Calculated properties

[GGA-PBEsol] Co4Pt5 (space group I4/mmm): total magnetic moment per atom = 1.02 Bohr magnetons per atom
[r²SCAN] Sn2Si2O7 (space group P-1): total magnetic moment per atom = 0.00 Bohr magnetons per atom
[PBEsol+SOC] Cu3P2O8 (space group P-1) (remark: not the ground state): total magnetic moment per atom = 0.14 Bohr magnetons per atom
[r²SCAN] EuAl4S7 (space group Pmn2_1): total magnetic moment per atom = 0.58 Bohr magnetons per atom
[r2SCAN+rVV10] Cr2SeSBr2 (space group Pmm2): total magnetic moment per atom = 1.00 Bohr magnetons per atom
[r2SCAN+U+rVV10] LiFe3Cl8 (space group C2/m): total magnetic moment per atom = 0.00 Bohr magnetons per atom
[GGA-PBEsol] Na2FeRuO6 (space group R-3): total magnetic moment per atom = 0.22 Bohr magnetons per atom
[GGA-PBEsol] Fe2AsBr (space group R3m) (remark: not the ground state): total magnetic moment per atom = 1.04 Bohr magnetons per atom
[r²SCAN] TiNi3Al2 (space group P4/mmm): total magnetic moment per atom = 0.00 Bohr magnetons per atom
[HISS] Mn3Si (space group Pm-3n), with the lattice vectors of Mo3Si: total magnetic moment per atom = 2.99 Bohr magnetons per atom
[r²SCAN] Co2ZnSi (space group P4/mmm): total magnetic moment per atom = 0.00 Bohr magnetons per atom
[r2SCAN+rVV10] B4 MgS: total magnetic moment per atom = 0.00 Bohr magnetons per atom